DFT results

crystal, symmetry, system, functional, remark, result
K3YF6, P21/c, electrons, r2SCAN + spin-orbit coupling, -, thermoelectric power (TEP) at 600 K with doping of 1e+18 per cubic centimetre -514 uV/K; thermoelectric power (TEP) at 600 K with doping of 1e+19 per cubic centimetre -318 uV/K; thermoelectric power (TEP) at 600 K with doping of 1e+20 per cubic centimetre -139 uV/K
Ti3NbO8, Cmc21, -, r2SCAN+U, -, minimum Nb–O interatomic distance 1.89 Å; minimum Ti–O interatomic distance 1.92 Å
HfTa2B4, Immm, -, r2SCAN, -, D_calc 13.02 g/cm³; E_compound − E_competing phases 17 meV atom⁻¹; cohesive energy of the solid 7.67 eV atom⁻¹; density of states at the Fermi energy 0.13 per eV per atom
"P63mc AlN(0001)B on 6H SiC(0001)A, fit 3", -, -, HSE06, this method missed its lab check, E_v(film) - E_v(substrate) -2.31 eV; E_c(film) - E_c(substrate) 0.42 eV
Rb2CuAuC4, P4/mmm, 3 + 3 superlattice, r2SCAN, -, onset of the high-absorption region (α ≥ 10/μm) 2.314 eV; reflectivity at 589 nm 18.75 %; real part of the complex refractive index at 589 nm 2.523; imaginary refractive index (589 nm) 0.098; real part of the complex refractive index at 193 nm 1.442; imaginary refractive index (193 nm) 0.418
NaLaIn2Cl6, R3, -, PBEsol, -, "lowest zone-centre optic mode frequency (negative when imaginary) 43.15 cm-1; orientationally averaged electronic relative permittivity ε_r,∞ 3.532; directionally averaged long-wavelength refractive index 1.879; signed birefringence (n_ε − n_ω) -0.024"
MgCdO2, Pmmn, -, mBJ, -, directionally averaged hole effective mass (harmonic mean) 1.413 mₑ
Mn5(TeO3)4Cl2, P21/c, -, r2SCAN+U+rVV10, the magnetic order is undecided, total magnetic moment per atom 0.22 μB per atom
ScAgGe2, P4/nmm, -, PBEsol, -, lowest zone-centre optic mode frequency (negative when imaginary) 66.92 cm-1
Ni2Pt6Ga, C2/m, -, r2SCAN, -, elastic tensor component C11 306 GPa; elastic tensor component C12 196 GPa; elastic tensor component C13 157 GPa; elastic tensor component C22 303 GPa; elastic tensor component C23 187 GPa; elastic tensor component C33 345 GPa
1L α-In2Se3 (octahedral indium down) on a dicalcium nitride electrode, -, -, r2SCAN+rVV10, the sheet didn't stay whole, rigid work of separation 2.56 J m-2; interlayer distance 2.45 Å; work function Φ of the contact 3.60 eV; shift of the vacuum level caused by the 2D overlayer 1.64 eV
CsRbN3I, P4212, -, r2SCAN+D3(BJ), -, "orientationally averaged electronic relative permittivity ε_r,∞ 2.821; directionally averaged long-wavelength refractive index 1.680; signed birefringence (n_ε − n_ω) -0.114"
Ti2CrMoC4, P-1, "neutral Ti vacancy, 32-atom cell", r2SCAN, -, electronic density of states near the Fermi level (within about 0.4 eV) 0.343 states/eV per atom; spin polarization near the Fermi level 2.37 %; total magnetization of the cell 0.115 μ_B; maximum atom-resolved spin moment 1.843 μ_B
Mg4TiIn5, P4/mmm, -, r2SCAN, -, elastic tensor component C11 97.1 GPa; elastic tensor component C12 34.6 GPa; elastic tensor component C13 35.7 GPa; elastic tensor component C33 88.9 GPa; elastic tensor component C44 14.4 GPa; elastic tensor component C66 29.9 GPa
Pd4Cu3Al, I4/mmm, -, r2SCAN, -, resistivity–mean free path product along the worst axis 16.1 ×10⁻¹⁶ Ω m²
palladium monosilicide, P4/nmm, -, r2SCAN, without LO-TO splitting, highest optical phonon frequency at Γ 357 cm-1